Simulation summary

Crystal	Symmetry	Method	Result
Ag2ZnGeTe4	I-4	r2SCAN + SOC	valence spin splitting 9 meV; valence spin splitting coefficient α 0.42 eV Å; conduction spin splitting 0.00 meV; conduction spin splitting coefficient α 0.13 eV Å
orthorhombic RhAsS	Pca21, No. 29	r2SCAN	mean Bader charge (Rh) 0.20 e; mean Bader charge (As) 0.33 e; mean Bader charge (S) -0.53 e